antiperovskite Mn3RhN (space group Pm-3m, No. 221) by r²SCAN -> reflectance (450 nm) 51 %, reflectance (550 nm) 53 %, reflectance (633 nm) 52 %, reflectance (650 nm) 52 %
GeV2O6 (space group P-1, No. 2), calculated at 600 K by r2SCAN+U -> lattice thermal conductivity (a) 10 W/(m K), lattice thermal conductivity (b) 4.4 W/(m K), lattice thermal conductivity (c) 5.2 W/(m K)
CuAgAu4 (space group C2/m, No. 12) by r²SCAN -> interband ε2 (3 eV) 7.0, interband ε2 (5 eV) 4.7
α-quartz silicon(IV) oxide, complex of P on the Si site and B on the Si site by r²SCAN -> transition level above valence band (+1/0) 0.12 eV
Y2Pd4ZnAl3 (space group P-4m2, No. 115) by r²SCAN -> reflectance (450 nm) 47 %, reflectance (550 nm) 64 %, reflectance (633 nm) 72 %, reflectance (650 nm) 73 %
K6MgO4 (space group P6_3mc, No. 186) by HSE -> theoretical band gap 3.14 eV
Ba2TiSnSe6 (space group Fm-3m, No. 225) by r²SCAN (remark: doubtful) -> density of states within about 0.2 eV of the Fermi level 0.351 states/eV per atom
KAg2MnBr6 (space group P1, No. 1) by r2SCAN+U+rVV10 -> mean spins with what they induce (Mn) 4 μB
L11 PtCu, calculated at 600 K by r²SCAN -> cubic forces at classical thermal displacements percent of harmonic 25, four phonon percent of heat carrying phonons scattering 16, tunnelling percent of conductivity 4
PtGe2Te2I2Cl2(0001) slab (space group P-3m1, No. 164) by r2SCAN+rVV10 -> surface energy 0.12 J/m2
La2Mg16Al (space group R3m, No. 160) by r²SCAN -> colour CIELAB (L*) 88, colour CIELAB (a*) 2, colour CIELAB (b*) 2, colour CIELAB (C*) 3
LaCuAs2 (space group Fmm2) by r²SCAN -> interband ε2 (0.5 eV) 5.4, interband ε2 (0.75 eV) 9.7, interband ε2 (1 eV) 13, interband ε2 (1.25 eV) 9.2, interband ε2 (1.5 eV) 11, interband ε2 (2 eV) 14
Mg2ZnMnO4 (space group I-42m, No. 121) by r2SCAN+U -> mean spins with what they induce (Mn) 5 μB
La6CoIr (space group R-3) by r²SCAN -> volume 34.2 Å³/atom
non-crystalline 57ZnO-29SnO2-14MgO (mol%) by r2SCAN with HSE06's shift (remark: a learned potential made the glass) -> refractive index at 633 nm 2.020
Sr2CaMoO6 (space group P2_1/c, No. 14), antisite Ca on the Sr sublattice, under the most favorable growth conditions for the defect by r2SCAN with HSE06 band edges (remark: further charges may be stable) -> formation energy with Fermi level at valence band top (charge 0) 0.33 eV
Ba12Cl5F19 (space group P-62m, No. 189) by r2SCAN+SOC -> valence spin splitting 0.00 meV, conduction spin splitting 0.00 meV
Nb2SnVS8 (space group Pmm2, No. 25) by HSE06+D3(BJ) -> theoretical band gap 0.00 eV
ordered Hf0.5Ti0.5FeIrGa (space group P-4m2, No. 115), Si on the Ga site (site 1 of 2), 1 out of 8 by HSE -> theoretical gap between filled and empty levels 0.000 eV, net spin moment of the cell 1 μB, largest spin moment on one atom 0.652 μB
InAsSe3 (space group Cmc2_1, No. 36), In vacancy defect by HSE (remark: further charges may be stable) -> transition level above valence band (+3/+1) 0.08 eV, transition level below conduction band (+3/+1) 1.14 eV, transition level above valence band (+1/-3) 0.56 eV, transition level below conduction band (+1/-3) 0.66 eV
Gd2Mo4O15 (space group P-1, No. 2), neutral Mo vacancy defect, Wyckoff position 2i (0.48, 0.07, 0.13), Mo-rich limit by r²SCAN -> unrelaxed formation energy 17.82 eV, change of net moment 0.0 μB
CaLa2Pd4Ga3 (space group P-4m2) by r²SCAN -> permittivity at 633 nm (ε1) -2.9, permittivity at 633 nm (ε2) 11
YNiSi2 (space group R-3m) by r²SCAN -> density of states within about 0.2 eV of the Fermi level 0.296 states/eV per atom, mean Fermi velocity 6.506 10⁵ m/s, Drude plasma energy (mean over directions) 4.653 eV, Drude plasma energy (in the basal plane) 4.813 eV, Drude plasma energy (along c) 4.316 eV, resistivity times mean free path, ρλ (mean over directions) 15.72 10⁻¹⁶ Ω m²
PbSn2ZnSe2S2 (space group P1, No. 1) by HSE -> theoretical band gap 1.16 eV